Calculated properties

1. Ti2GaB2 (Cmmm, no. 65): r2SCAN D(E_F) 0.32 per eV per atom
2. SrPdAsO6 (P312): r2SCAN D(E_F) 0.32 per eV per atom
3. Zr2V3Ni (R-3m): r2SCAN D(E_F) 0.98 per eV per atom
4. NbVB (I4/mmm, no. 139): r2SCAN D(E_F) 0.44 per eV per atom
5. BaPt4Si12 (Im-3, no. 204): r2SCAN D(E_F) 0.55 per eV per atom
6. Ni7GaP2 (I4/mmm): r2SCAN D(E_F) 0.49 per eV per atom
7. W5O11(PO4)2 (P21): r²SCAN+U D(E_F) 0.066 per eV per atom
8. HoMn2 (P6_3/mmc, no. 194): r2SCAN D(E_F) 0.77 per eV per atom
9. FeRuAlSi (F-43m, no. 216): r2SCAN D(E_F) 0.59 per eV per atom
10. La2MgPt2Zn3 (Cm, no. 8): r2SCAN D(E_F) 0.42 per eV per atom
11. Cu3(AsF6)F6 (Im-3m, no. 229): r2SCAN D(E_F) 0.40 per eV per atom
12. Y3ScIn (Cmcm, no. 63): r2SCAN D(E_F) 0.78 per eV per atom
13. Rb4RhAsCl12 (P4/mmm, no. 123): r²SCAN+rVV10 D(E_F) 0.27 per eV per atom
14. YMg3Ni (P2_1/m, no. 11): r2SCAN D(E_F) 0.42 per eV per atom
15. Mg4MnPt5 (P4/mmm): r2SCAN D(E_F) 0.22 per eV per atom
16. CaSc5Pd6 (Cmmm, no. 65): r2SCAN D(E_F) 0.57 per eV per atom
17. LaMgAgSn2 (I-4m2, no. 119): r2SCAN D(E_F) 0.64 per eV per atom
18. Hf4NiCuAs2 (Pm, no. 6): r2SCAN D(E_F) 0.57 per eV per atom
19. Y6PdZn5 (Immm, no. 71): r2SCAN D(E_F) 0.70 per eV per atom
20. TaRhZn (P6_3/mmc, no. 194): r2SCAN D(E_F) 0.63 per eV per atom
21. SrPdPtIn (R3m, no. 160): r2SCAN D(E_F) 0.42 per eV per atom
22. TcRu (P-6m2): r2SCAN D(E_F) 0.83 per eV per atom
23. HfZrBiAs (P-3m1, no. 164): r2SCAN D(E_F) 0.26 per eV per atom
24. YTiP2 (R-3m, no. 166): r2SCAN D(E_F) 0.49 per eV per atom
25. Y2Ni3PtIn2 (P3m1, no. 156): r2SCAN D(E_F) 0.67 per eV per atom
26. Zn5Ga2 (I4/mmm, no. 139): r2SCAN D(E_F) 0.28 per eV per atom
27. Sc4ZrIr5 (P4/mmm, no. 123): r2SCAN D(E_F) 0.34 per eV per atom
28. Co4Ni4Pt5 (I4/m, no. 87): r2SCAN D(E_F) 0.66 per eV per atom
29. Ca6MgZn5 (Cmmm, no. 65): r2SCAN D(E_F) 0.62 per eV per atom
30. Sc6PdSb2 (P-62m, no. 189): r2SCAN D(E_F) 0.72 per eV per atom
31. ordered Hf0.75Zr0.25Pt3 (P4/mmm, no. 123): r2SCAN D(E_F) 0.051 per eV per atom
32. Sr12Ag6In (Im-3): r2SCAN D(E_F) 0.77 per eV per atom